Calculated properties

formula & symmetry & system & theory & remark & number of unpaired electrons per defect of charge 0 & number of unpaired electrons per defect of charge -1 \\
\hline
pyrochlore Sc2Si2O7 & Fd-3m & Sc on Si's site & r²SCAN with HSE06 band edges & further charges may be stable & 1 & 0.00 \\